Simulation summary

V6InSn (Pm-3, no. 200), double counting: fixed, bands: pbesol, kelvin: 600 / PBEsol+DMFT at 600 K with a fixed double counting, paramagnetic / paramagnetic DMFT band gap: 0.0 eV / ratio of the DMFT effective mass to the band mass: 1.43 / Sommerfeld constant per formula unit calculated within DMFT: 60.0 mJ/(mol K²) / maximum single-axis long-lived local moment of the paramagnetic phase from DMFT: 0.47 μ_B / maximum instantaneous local moment along a single axis (DMFT): 1.96 μ_B
TiSe (Pnma, no. 62) / r2SCAN+DMFT at 600 K with a fixed double counting, paramagnetic / paramagnetic DMFT band gap: 0.0 eV / ratio of the DMFT effective mass to the band mass: 1.38 / DMFT instantaneous local magnetic moment: 1.599 μ_B / DMFT persistent local moment: 0.22 μ_B
Cr2Al (P-3m1, no. 164), double counting: fixed, kelvin: 600 / PBEsol+DMFT at 600 K with a fixed double counting, paramagnetic / paramagnetic DMFT band gap: 0.0 eV / ratio of the DMFT effective mass to the band mass: 1.40 / Sommerfeld constant per formula unit calculated within DMFT: 9.3 mJ/(mol K²) / maximum single-axis long-lived local moment of the paramagnetic phase from DMFT: 0.30 μ_B / maximum instantaneous local moment along a single axis (DMFT): 2.07 μ_B